crystal  symmetry  theory  remark  net magnetic moment [μB/formula unit]
La2 Mg1 Sn2  P4/mbm, tetragonal  r2SCAN meta-GGA  -  0.00
Ba2InO3F  P4/nmm  r2SCAN+rVV10  -  0.00
Ba3Fe2SnO9  P-3m1  HLE17  -  8.23
Ca2 Fe1 O6 Sb1  P2$_1$/m, monoclinic  DFT (PBE)  not the ground state  4.70
Co5 Li1  C2/m, monoclinic  DFT (PBE)  -  8.43
F6 K1 Li1 V1  F-43m, cubic  DFT (PBE)  another spin order may be lower  1.00
Ag16 F48 Mn1 Zn15  I4/mmm, tetragonal  r2SCAN meta-GGA  the magnetic order is undecided  4.81
Co1 Pd3  P6$_3$/mmc, hexagonal  PBEsol+SOC  -  3.11
B4 Mg1 Os1  Cmmm, orthorhombic  DFT (PBE)  -  0.00
Cl3 In1  P6$_3$/mmc, hexagonal  HSE06+D3  -  0.00
Mo1 Re1 Te4  P-6m2, hexagonal  r2SCAN meta-GGA  another spin order may be lower  0.96
Se2 Sn1  R-3m, rhombohedral  r2SCAN+rVV10  -  0.00
Cs1 F6 K1 Mn1  F-43m, cubic  r2SCAN meta-GGA  another spin order may be lower  3.00
KCdCrBr6  P312  PBEsol+SOC  another spin order may be lower  3.00
Cu1 Mn1 P1  Pnma, orthorhombic  DFT (PBEsol)  other calculations of this phase find no net moment  1.15
KLiF2  I-42d  r2SCAN meta-GGA  -  0.00
Ag2CdSnTe4  I-42m  HSEsol  -  0.00
Al5 Ti1  P-62m, hexagonal  DFT (PBEsol)  another spin order may be lower  1.48
Ni1 Pt1 Rh10  I4/mmm, tetragonal  r2SCAN+rVV10  another spin order may be lower  2.40
N3 O2 Rb1 Zr4  P6$_3$/mmc, hexagonal  r2SCAN meta-GGA  -  0.00
Fe1 Pd5 Ru2  I4/mmm, tetragonal  HSE06 hybrid DFT  not the ground state  9.86
Al1 Co4 Fe1  C2/m, monoclinic  r2SCAN meta-GGA  -  9.7
F2 In1 Nb1 O2  Pca2$_1$, orthorhombic  r2SCAN+rVV10  -  0.00
As1 Ba1 Fe1 O6  P312, trigonal  DFT (PBEsol)  not the ground state  3.00